Within r²SCAN, Ba₃In₂As₄ [C2/c, monoclinic] is found to have a conventional cell volume (Z = 4) of 1176 Å³.

Within rev-vdW-DF2, Ba₆BiB₃S₁₂ [P2₁/c, monoclinic] is found to have a unit cell volume (Z = 4) of 2217 Å³.

silicon [P2₁/m, monoclinic] was studied in r²SCAN, where its unit-cell volume equals 207.5 Å³ and its number of atoms in the cell equals 10.

Within GGA-PBEsol, Mg₄SiGeO₈ [F4̄3m, cubic] is found to have a cell volume (56 atoms) of 545.6 Å³.

Within r²SCAN, MgLa2CoCd [P4/mmm] is found to have a unit cell volume of 136.6 Å³, a number of atoms in the cell of 5 and a volume per atom of 27.31 Å³.

Within PET-OMat-S (machine-learned potential), CdZn [Fd3̄m, cubic] is found to have a unit-cell volume of 312.1 Å³, a number of formula units Z of 8 and a volume per atom of 19.51 Å³.

Within N12, Au₂AlInO₄ [R3̄m, rhombohedral] is found to have a volume of the conventional unit cell (hexagonal axes) of 304.6 Å³ and a number of atoms in the cell of 24.

Within MACE-MPA-0 (machine-learned potential), Pb₃HfZrNbO₉ [P3m1, trigonal] is found to have a cell volume V of 221.8 Å³ and a number of formula units Z of 1.

CrV₃O₆ [R3, rhombohedral] was studied in BLYP, where its cell volume (hexagonal axes) equals 309.7 Å³ and its number of atoms in the cell equals 30.

Within BEEF-vdW, RhSn₂ [I4/mcm, tetragonal] is found to have a unit cell volume of 247.7 Å³ and a number of atoms in the cell of 12.

Y₄Ni₃Pt [P4/mmm, tetragonal] was studied in GGA-PBEsol, where its conventional cell volume equals 152.7 Å³, its number of atoms in the cell equals 8 and its volume per atom equals 19.08 Å³.

HZO [P2₁, monoclinic] was studied in GGA-PBEsol, where its unit-cell volume (12 atoms) equals 138.0 Å³.

Within r2SCAN+D3(BJ), C₆HF₂N₃O₆ [C2, monoclinic] is found to have a cell volume (36 atoms) of 445.8 Å³.

SrMgAgSi₂ [I4̄m2, tetragonal] was studied in HSE, where its conventional cell volume (10 atoms) equals 211.6 Å³.

Pb2BiNbO6 [Amm2] was studied in r²SCAN, where its unit cell volume (20 atoms) equals 339.9 Å³ and its volume per atom equals 16.99 Å³.

Within LDA, Ag₂SiSTe₂ [Cmc2₁, orthorhombic] is found to have a unit cell volume of 608.7 Å³ and a number of atoms in the cell of 24.

Within r²SCAN, CuCoRhS₄ [P4₁22, tetragonal] is found to have a volume of the unit cell (28 atoms) of 445.5 Å³ and a volume per atom of 15.91 Å³.

ZrGeO4 [P4/nbm] was studied in rigid-ion Morse (force field), where its cell volume V equals 124.6 Å³ and its number of formula units Z equals 2.

Within rVV10, Ti₃Se₅S [P31m, trigonal] is found to have a cell volume of 198.2 Å³ and a number of atoms in the cell of 9.

Within r²SCAN, Mn2GaSi [P4/mmm] is found to have a unit-cell volume (Z = 1) of 51.84 Å³.

Within r2SCAN+rVV10, Bi₂PN [Cmc2₁, orthorhombic] is found to have a cell volume of 404.6 Å³, a number of atoms in the cell of 16 and a volume per atom of 25.29 Å³.

Within GGA-PBE, Pd₃GaBiS₂ [R3̄m, rhombohedral] is found to have a unit cell volume (hexagonal axes) of 407.6 Å³ and a number of formula units Z of 3.

Within r2SCAN+U+rVV10, Fe₂PtBr₈ [C2/m, monoclinic] is found to have a volume of the conventional unit cell (22 atoms) of 679.8 Å³ and a volume per atom of 30.90 Å³.

Within GGA-PBE, SiGe [Pmma, orthorhombic] is found to have a cell volume V (4 atoms) of 88.31 Å³.

CoCu₂Al [Pmmm, orthorhombic] was studied in GGA-PBEsol, where its volume of the unit cell (4 atoms) equals 45.60 Å³.

Na₂ThAs₂ [P3̄m1, trigonal] was studied in GGA-PBEsol, where its unit-cell volume (5 atoms) equals 129.2 Å³.

Within GGA-PBEsol, Nb₂Cr₂CN [P4mm, tetragonal] is found to have a unit cell volume (6 atoms) of 66.63 Å³.

Ag2CuRu2 [I4/mmm] was studied in GGA-PBEsol, where its unit cell volume (Z = 2) equals 143.7 Å³.

Within r²SCAN, Sr₂Pd₃P₃ [Immm, orthorhombic] is found to have a cell volume (32 atoms) of 612.2 Å³.

Th2PO2I [P4mm] was studied in GGA-PBEsol, where its unit cell volume equals 126.2 Å³, its number of atoms in the cell equals 6 and its volume per atom equals 21.03 Å³.

Ga₄TeSeS₂ [Ama2, orthorhombic] was studied in r²SCAN, where its conventional cell volume equals 768.6 Å³ and its number of formula units Z equals 4.

VNi₃P₃ [P2₁/m, monoclinic] was studied in r2SCAN+rVV10, where its cell volume V (56 atoms) equals 694.4 Å³.